Calculated properties

According to r²SCAN, CoIr₆Ga₅ [No. 71] has an occupation n_3d per Co atom of 7.6, a centre of gravity of the occupied Co 3d states with respect to the Fermi energy of -2.38 eV, an occupation n_5d per Ir atom of 8.1, a centre of gravity of the occupied Ir 5d states with respect to the Fermi energy of -3.50 eV, an occupation n_4s per Ga atom of 1.0 and a centre of gravity of the occupied Ga 4s states with respect to the Fermi energy of -8.64 eV.

At the r²SCAN level, U₂Mo₃Si₄ [No. 14] shows an occupation n_3p per Si atom of 2.5 and a centre of gravity of the occupied Si 3p states with respect to the Fermi energy of -3.47 eV.

According to r2SCAN+U, CePu₂O₆ [No. 164] has an occupation n_5d per Ce atom of 1.4, an occupied Ce 5d band centre relative to the VBM of -3.43 eV, an occupation n_4f per Ce atom of 0.8, an occupied Ce 4f band centre relative to the VBM of -1.84 eV, an occupation n_6d per Pu atom of 1.3 and an occupied Pu 6d band centre relative to the VBM of -3.52 eV.

At the r²SCAN level, NbVFe₄ [No. 216] shows an occupation n_4d per Nb atom of 4.4, a centre of gravity of the occupied Nb 4d states with respect to the Fermi energy of -2.75 eV, an occupation n_3d per V atom of 3.8, a centre of gravity of the occupied V 3d states with respect to the Fermi energy of -2.06 eV, an occupation n_3d per Fe atom of 6.8 and a centre of gravity of the occupied Fe 3d states with respect to the Fermi energy of -2.65 eV.

At the r²SCAN level, LaYAuZn [No. 99] shows an occupation n_5d per Au atom of 9.6, a centre of gravity of the occupied Au 5d states with respect to the Fermi energy of -5.02 eV, an occupation n_3d per Zn atom of 9.9 and a centre of gravity of the occupied Zn 3d states with respect to the Fermi energy of -7.23 eV.

At the r2SCAN+U level, Rb₂Ni(SO₄)₂·6H₂O [No. 14] shows an occupation n_3p per S atom of 1.2, an occupied S 3p band centre relative to the VBM of -5.79 eV, an occupation n_2p per O atom of 5.0 and an occupied O 2p band centre relative to the VBM of -3.22 eV.

At the r²SCAN level, Sc4Nb2Ga3N3 [C2/c] shows an occupation n_4p per Ga atom of 2.3, a centre of gravity of the occupied Ga 4p states with respect to the Fermi energy of -2.44 eV, an occupation n_2p per N atom of 4.1 and a centre of gravity of the occupied N 2p states with respect to the Fermi energy of -4.95 eV.

At the r²SCAN level, Hf₁₅SiO₃₂ [No. 1] shows an occupation n_5d per Hf atom of 1.7, an occupied Hf 5d band centre relative to the VBM of -3.46 eV, an occupation n_3p per Si atom of 0.9, an occupied Si 3p band centre relative to the VBM of -4.52 eV, an occupation n_2p per O atom of 4.9 and an occupied O 2p band centre relative to the VBM of -2.48 eV.

At the r2SCAN+rVV10 level, NaPbInCl4 [P21/m] shows an occupation n_6s per Pb atom of 2.0, an occupied Pb 6s band centre relative to the VBM of -6.50 eV, an occupation n_6p per Pb atom of 1.2, an occupation n_5s per In atom of 1.9, an occupied In 5s band centre relative to the VBM of -1.86 eV and an occupation n_5p per In atom of 0.8.

At the r2SCAN+rVV10 level, C₁₆H₃₂CoN₆O₁₄ [No. 2] shows an occupation n_2p per N atom of 3.0, an occupied N 2p band centre relative to the VBM of -5.82 eV, an occupation n_1s per H atom of 0.5, an occupied H 1s band centre relative to the VBM of -7.47 eV, an occupation n_3d per Co atom of 7.2 and an occupied Co 3d band centre relative to the VBM of -1.81 eV.

At the r²SCAN level, Pd₄CuAl [No. 12] shows an occupation n_4d per Pd atom of 9.4, a centre of gravity of the occupied Pd 4d states with respect to the Fermi energy of -2.85 eV, an occupation n_3d per Cu atom of 9.7, a centre of gravity of the occupied Cu 3d states with respect to the Fermi energy of -2.32 eV, an occupation n_3p per Al atom of 2.0 and a centre of gravity of the occupied Al 3p states with respect to the Fermi energy of -4.29 eV.

At the r²SCAN level, NbPd₉In₂ [No. 123] shows an occupation n_4d per Nb atom of 3.9, a centre of gravity of the occupied Nb 4d states with respect to the Fermi energy of -3.23 eV, an occupation n_4d per Pd atom of 9.3, a centre of gravity of the occupied Pd 4d states with respect to the Fermi energy of -2.82 eV, an occupation n_5s per In atom of 1.2 and a centre of gravity of the occupied In 5s states with respect to the Fermi energy of -5.79 eV.